compound, symmetry, functional, remark, result
Ba2MgSi, #129, r²SCAN, -, volume of the unit cell (Z = 2) 296.4 Å³
Sr3Pb2SnSe6, C2/m, r2SCAN+rVV10, -, unit cell volume (Z = 2) 710.4 Å³
Mg2ZnO3, #164, PET-OMat-S (machine-learned potential), -, unit-cell volume 58.99 Å³; number of atoms in the cell 6
FeSiO3 orthopyroxene, -, PBE+D3, D3 may have made this false; it relaxed far from the starting structure, cell volume V 914.4 Å³; number of atoms in the cell 80; volume per atom 11.43 Å³
Sc2CoRu2Ir, #12, MACE-MPA-0 (machine-learned potential), -, unit cell volume (Z = 2) 190.6 Å³; volume per atom 15.89 Å³
BaPbHf2O6, #8, r2SCAN+rVV10, -, unit-cell volume 312.5 Å³; number of formula units Z 2
InGa4As5, #44, PBEsol, -, conventional cell volume 473.6 Å³; number of formula units Z 2
monoclinic ZnAs2, -, r2SCAN-L, -, cell volume 570.5 Å³; number of atoms in the cell 24; volume per atom 23.77 Å³
TaNbN2, #44, PET-MAD-S 1.6 (machine-learned potential), -, unit-cell volume (8 atoms) 86.80 Å³
GeBiSbTe4, #11, rev-vdW-DF2, -, cell volume (Z = 2) 445.2 Å³
Sc2ZrNiCu2Al2Ga, #38, PBEsol, -, unit cell volume 284.8 Å³; number of atoms in the cell 18
HgCd2SeS2, #156, r2SCAN+rVV10, -, unit cell volume (Z = 1) 157.8 Å³
high-temperature clinoenstatite (MgSiO3), C2/c, r²SCAN, -, conventional cell volume (40 atoms) 430.4 Å³
orthorhombic BaGe2, -, r2SCAN+rVV10, -, unit cell volume 718.6 Å³; number of atoms in the cell 24
Cs3Cl2Br, #187, PBEsol, -, conventional cell volume (6 atoms) 255.2 Å³
Mg2SSe, #166, PBEsol, -, conventional cell volume (hexagonal axes) 225.1 Å³; number of formula units Z 3; volume per atom 18.76 Å³